DFT results

formula, symmetry, system, expt., method, remark, result
Rb4LiAg3F12, Im-3m, -, -, r2SCAN, -, energy above hull 1 meV/atom; cohesive energy 3.40 eV/atom; density 4.73 g/cm³
Im-3m K(110) on Fd-3m MgSc2S4(110), -, -, -, r2SCAN+rVV10, this method failed a lab check: work of separation, work of separation 0.938 J/m²
Cs4AgAuO, P2_1/m, -, -, r2SCAN, -, formation energy -0.52 eV/atom
IrAsSe, Pca2_1, conduction-band electrons, -, r2SCAN + SOC, -, Seebeck coefficient at 600 K (doping 1e+18 per cm³) -545 μV/K; Seebeck coefficient at 600 K (doping 1e+19 per cm³) -349 μV/K; Seebeck coefficient at 600 K (doping 1e+20 per cm³) -171 μV/K; Seebeck coefficient at 600 K (doping 1e+21 per cm³) -99 μV/K
C6H6CuN5, Pmmn, conduction-band electrons, -, r2SCAN + SOC, -, Seebeck coefficient at 900 K (doping 1e+18 per cm³) -783 μV/K; Seebeck coefficient at 900 K (doping 1e+19 per cm³) -584 μV/K; Seebeck coefficient at 900 K (doping 1e+20 per cm³) -386 μV/K; Seebeck coefficient at 900 K (doping 1e+21 per cm³) -192 μV/K
Zn4B6O12S, I-43m, "O 1s, reference: IrO2, in space group 136", -, r2SCAN, -, binding energy from the valence band top 529.43 eV; binding energy shift -0.57 eV; initial state part of the shift -3.29 eV; screening part of the shift 2.72 eV
Ni2(SeO3)(SeO4), Cm, -, -, r2SCAN+U+rVV10 shifted to the HSE06 gap, -, refractive index at 589 nm (at 37° from a) 1.73; refractive index at 589 nm (at 41° from c) 1.80; refractive index at 589 nm (along b) 1.83
Ti7NbN8, Fm-3m, single silicon impurity atom, -, r2SCAN, it replaces Nb, heat of solution at saturation 1.77 eV; change of volume -5.6 Å³ per solute atom
CuMg2(PO4)2, P-1, -, -, r2SCAN+U, -, "electrons per atom (filled shells, Cu 3d) 9.2; band centre from the valence band top (filled shells, Cu 3d) -3.26 eV; electrons per atom (filled shells, P 3p) 1.0; band centre from the valence band top (filled shells, P 3p) -5.14 eV; electrons per atom (filled shells, O 2p) 5.2; band centre from the valence band top (filled shells, O 2p) -2.89 eV"
CuAuAl4, P4/mmm, -, -, r2SCAN, -, calculated band gap 0.00 eV
ScTiO3, Cc, (11-1) surface, -, r2SCAN, -, surface energy 1.26 J/m2
ordered V2Si0.5Sn0.5C, P-6m2, -, -, r2SCAN+SOC, -, calculated band gap 0.00 eV
BaLaAlO4, P212121, -, -, r2SCAN, -, elastic constant (C11) 202 GPa; elastic constant (C12) 60.4 GPa; elastic constant (C13) 71.5 GPa; elastic constant (C22) 192 GPa; elastic constant (C23) 80.2 GPa; elastic constant (C33) 198 GPa
CeAg3F7, Cm, -, -, r2SCAN, -, formation energy -2.43 eV/atom
η-TiNi3, P6_3/mmc, -, "formation enthalpy = -140.16 kJ/mol, or -0.36317 eV/atom (298 K)", revPBE, -, formation energy -0.47 eV/atom
InNbS2, P-6m2, -, -, r2SCAN+rVV10, -, shear modulus 35 GPa; Young's modulus 87 GPa
BiGaO2S, P4mm, conduction-band electrons, -, HSE06 + SOC, -, "highest power factor over relaxation time (with a coefficient of at least 100 microvolt per K, 300 K) 2.4 ×10¹⁰ W/(m K² s); highest power factor over relaxation time (with a coefficient of at least 100 microvolt per K, 600 K) 7.1 ×10¹⁰ W/(m K² s); highest power factor over relaxation time (with a coefficient of at least 100 microvolt per K, 900 K) 17 ×10¹⁰ W/(m K² s)"
Ca2Pd5Pt5, Pmmm, -, -, r2SCAN, -, interband ε2 (0.5 eV) 86; interband ε2 (0.75 eV) 37; interband ε2 (1 eV) 48; interband ε2 (1.25 eV) 36; interband ε2 (1.5 eV) 32; interband ε2 (2 eV) 20
1L-MoTe2 supported on Cu(100), -, -, -, r2SCAN+rVV10, -, unrelaxed work of separation 1.002 J/m²; spacing 2.507 Å; work function of the contact 4.661 eV
Rb2RhBr2Cl4, I4/mmm, -, -, r2SCAN+rVV10, -, mean Bader charge (Rb) 0.87 e; mean Bader charge (Rh) 1.03 e; mean Bader charge (Br) -0.34 e; mean Bader charge (Cl) -0.52 e
BaGa2GeSe6, P1, -, -, r2SCANh, -, volume 27.2 Å³/atom
amorphous Zn63Al22W10Mg5 oxide, -, -, -, r2SCAN+rVV10, a learned potential made the glass, electronic dielectric constant 3.76; static dielectric constant 13.3
PbSiC3, R3m, on the lattice of GeSiC3, -, rMS-RPBEl, -, density of states within about 0.2 eV of the Fermi level 0.162 states/eV per atom
MnTeS, F-43m, -, -, r2SCAN, -, field gradient Vzz (Mn) -1.32 ×10²¹ V/m²; field gradient's asymmetry (Mn) 0.71; quadrupole coupling size (Mn) 10.5 MHz; highest NQR line (Mn) 2.92 MHz; field gradient Vzz (Te) 5.44 ×10²¹ V/m²; field gradient's asymmetry (Te) 0.02